Calculated properties

formula  space group  case  theory  remark  thermopower at 900 K for a doping level of 1e+18 cm⁻³ [μV/K]  thermopower at 900 K for a doping level of 1e+19 cm⁻³ [μV/K]  thermopower at 900 K for a doping level of 1e+20 cm⁻³ [μV/K]  thermopower at 900 K for a doping level of 1e+21 cm⁻³ [μV/K]
calcium hydride iodide (CaHI)  P4/nmm  free carriers (electrons)  HSE06 + spin-orbit coupling  -  -608  -410  -221  -92
rhombohedral scandium fluoride  R-3c  hole carriers  HSE06 + spin-orbit coupling  The holes are so heavy that they may hop rather than move in bands, which the calculation assumes  915  717  518  320